## NbAs (space group Pnma)
r²SCAN results
formation energy: -0.7 eV per atom

## ordered MgTe0.75Se0.25 (space group P-4m2, tetragonal), absolute temperature 300 K
r²SCAN+rVV10 results
cubic forces at classical thermal displacements percent of harmonic: 22
four phonon percent of heat carrying phonons scattering: 16
tunnelling percent of conductivity: 1